| compound | symmetry | method | result |
|---|---|---|---|
| ordered Mg$_{0.5}$Cd$_{0.5}$At$_2$ | I4$_1$/a | HSE06+D3 | cell volume V 1080 Å³; number of atoms in the cell 24 |
| NaTlS$_3$ | Cm | r2SCAN+rVV10 | unit cell volume 252.4 Å³; number of formula units Z 2; volume per atom 25.24 Å³ |
| MgRu$_2$Sn$_2$ | P4/mbm | r2SCAN | unit cell volume 178.2 Å³; number of atoms in the cell 10; volume per atom 17.82 Å³ |
| ZrTaV$_2$Si$_4$ | Pmmm | MACE-MPA-0 (machine-learned potential) | cell volume V 118.5 Å³; number of atoms in the cell 8 |